{"compound": "GaAs/In0.125Ga0.875As0.5625P0.4375 heterojunction, (001) orientation, at the in-plane lattice constant of GaAs", "method": "HSE06+SOC", "conduction band discontinuity ΔE_c (positive if higher in In0.125Ga0.875As0.5625P0.4375) [eV]": 0.109, "valence band discontinuity ΔE_v (positive if higher in GaAs) [eV]": 0.146, "theoretical E_g(GaAs) [eV]": 1.304, "theoretical E_g(In0.125Ga0.875As0.5625P0.4375) [eV]": 1.559}
{"compound": "SiGe (Ge fraction 0.9375)/SiGe (Ge fraction 0.8125) heterojunction, (001) orientation, at the in-plane lattice constant of Ge", "method": "HSE06+SOC", "conduction band discontinuity ΔE_c (positive if higher in Si0.1875Ge0.8125) [eV]": -0.012, "valence band discontinuity ΔE_v (positive if higher in Si0.0625Ge0.9375) [eV]": 0.075, "theoretical E_g(Si0.0625Ge0.9375) [eV]": 0.760, "theoretical E_g(Si0.1875Ge0.8125) [eV]": 0.824}
{"compound": "AlAsP (P fraction 0.0625)/Al0.875Ga0.125As0.125P0.875 heterojunction, (001) orientation, at the in-plane lattice constant of GaAs", "method": "HSE06+SOC", "conduction band discontinuity ΔE_c (positive if higher in Al0.875Ga0.125As0.125P0.875) [eV]": -0.318, "valence band discontinuity ΔE_v (positive if higher in AlAs0.9375P0.0625) [eV]": 0.194, "theoretical E_g(AlAs0.9375P0.0625) [eV]": 1.99, "theoretical E_g(Al0.875Ga0.125As0.125P0.875) [eV]": 1.86}
{"compound": "InAlP (In fraction 0.875)/InP heterojunction, (001) orientation, at the in-plane lattice constant of InP", "method": "HSE06+SOC", "conduction band discontinuity ΔE_c (positive if higher in InP) [eV]": -0.167, "valence band discontinuity ΔE_v (positive if higher in In0.875Al0.125P) [eV]": -0.0215, "theoretical E_g(In0.875Al0.125P) [eV]": 1.57, "theoretical E_g(InP) [eV]": 1.38}
{"compound": "InAlAs (In fraction 0.75)/InAsP (P fraction 0.3125) heterojunction, (001) orientation, at the in-plane lattice constant of GaSb", "method": "HSE06+SOC", "conduction band discontinuity ΔE_c (positive if higher in InAs0.6875P0.3125) [eV]": -0.169, "valence band discontinuity ΔE_v (positive if higher in In0.75Al0.25As) [eV]": 0.0102, "theoretical E_g(In0.75Al0.25As) [eV]": 0.631, "theoretical E_g(InAs0.6875P0.3125) [eV]": 0.472}
{"compound": "Al0.4375Ga0.5625As/In0.25Al0.5625Ga0.1875As on GaAs(001)", "method": "HSE06+SOC", "conduction band discontinuity ΔE_c (positive if higher in In0.25Al0.5625Ga0.1875As) [eV]": -0.111, "valence band discontinuity ΔE_v (positive if higher in Al0.4375Ga0.5625As) [eV]": -0.026, "theoretical E_g(Al0.4375Ga0.5625As) [eV]": 1.916, "theoretical E_g(In0.25Al0.5625Ga0.1875As) [eV]": 1.779}
{"compound": "SiGe (Ge fraction 0.59375)/Si heterojunction, (001) orientation, at the in-plane lattice constant of Si0.5Ge0.5", "method": "HSE06+SOC", "conduction band discontinuity ΔE_c (positive if higher in Si) [eV]": -0.524, "valence band discontinuity ΔE_v (positive if higher in Si0.40625Ge0.59375) [eV]": 0.361, "theoretical E_g(Si0.40625Ge0.59375) [eV]": 0.955, "theoretical E_g(Si) [eV]": 0.793}
{"compound": "β-(In0.125Ga0.875)2O3/β-AlIn0.5Ga0.5O3 heterojunction, (010) orientation, at the in-plane lattice constant of β-AlIn0.5Ga0.5O3", "method": "a dielectric-dependent hybrid+SOC", "conduction band discontinuity ΔE_c (positive if higher in β-AlIn0.5Ga0.5O3) [eV]": 0.293, "theoretical E_g(β-(In0.125Ga0.875)2O3) [eV]": 4.784, "theoretical E_g(β-AlIn0.5Ga0.5O3) [eV]": 5.136}
{"compound": "β-(Al0.375Ga0.625)2O3/β-(Al0.75Ga0.25)2O3 heterojunction, (−201) orientation, at the in-plane lattice constant of β-(Al0.75Ga0.25)2O3", "method": "a dielectric-dependent hybrid+SOC", "conduction band discontinuity ΔE_c (positive if higher in β-(Al0.75Ga0.25)2O3) [eV]": 0.693, "theoretical E_g(β-(Al0.375Ga0.625)2O3) [eV]": 6.10, "theoretical E_g(β-(Al0.75Ga0.25)2O3) [eV]": 7.04}
{"compound": "InAs0.625P0.375/InP on InP(110)", "method": "HSE06+SOC", "conduction band discontinuity ΔE_c (positive if higher in InP) [eV]": 0.233, "valence band discontinuity ΔE_v (positive if higher in InAs0.625P0.375) [eV]": 0.425, "theoretical E_g(InAs0.625P0.375) [eV]": 0.726, "theoretical E_g(InP) [eV]": 1.38}
{"compound": "Hg0.5625Zn0.4375S0.9375Se0.0625/Hg0.4375Zn0.5625S on ZnSe(110)", "method": "HSE06+SOC", "conduction band discontinuity ΔE_c (positive if higher in Hg0.4375Zn0.5625S) [eV]": 0.182, "valence band discontinuity ΔE_v (positive if higher in Hg0.5625Zn0.4375S0.9375Se0.0625) [eV]": 0.146, "theoretical E_g(Hg0.5625Zn0.4375S0.9375Se0.0625) [eV]": 1.370, "theoretical E_g(Hg0.4375Zn0.5625S) [eV]": 1.699}
{"compound": "KTaO3/Sr0.5Pb0.5Hf0.5Ge0.5O3 on SrTiO3(001)", "method": "a dielectric-dependent hybrid+SOC", "remark": "this method failed a lab check: barrier for electrons", "conduction band discontinuity ΔE_c (positive if higher in Sr0.5Pb0.5Hf0.5Ge0.5O3) [eV]": 1.332}